Calculated properties

With r2SCAN + spin-orbit coupling, we obtain for Ni₅CoSe₈ (F4̄3m) an orbital magnetic moment of cobalt with spins along the a axis of 0.101 μ_B.
Calculations on Hf6MnSb2 (P-62m) with r2SCAN + spin-orbit coupling yield an orbital moment μL of Mn with magnetisation parallel to [210] of -0.049 μ_B.
Calculations on VFe₈ (I4/mmm) with r2SCAN + spin-orbit coupling yield a V orbital moment for magnetization along the c axis of -0.027 μ_B and an orbital magnetic moment of vanadium with spins along the a axis of -0.026 μ_B.
Calculations on MgMnAu₂ (P4/mmm) with r2SCAN + spin-orbit coupling yield an Au orbital moment for magnetization along the c axis of 0.025 μ_B, an orbital magnetic moment of manganese with spins along the a axis of -0.021 μ_B and an orbital magnetic moment of gold with spins along the a axis of 0.024 μ_B.